Calculated properties

Within DFT (LDA), simple cubic Ge (space group Pm-3m) is found to have a unit-cell volume of 19.10 Å³, a number of atoms in the cell of 1 and a volume per atom of 19.10 Å³.